First-principles data

According to r2SCAN, Al1 Mn1 Pt1 Rh1 (space group I-4m2) has a cell volume V of 112.4 Å³ and a number of formula units Z of 2. At the r2SCAN level, Li2 Mn1 S2 (space group Ibam) shows a unit-cell volume (20 atoms) of 348.4 Å³ and a volume per atom of 17.42 Å³.